Simulation summary

Compound & Symmetry & Method & Density of states within about 0.2 eV of the Fermi level [states/eV per atom] & Mean Fermi velocity [10⁵ m/s] \\
\hline
TaTiC$_2$ & P4/mmm & DFT-PBE & 0.294 & 6.943 \\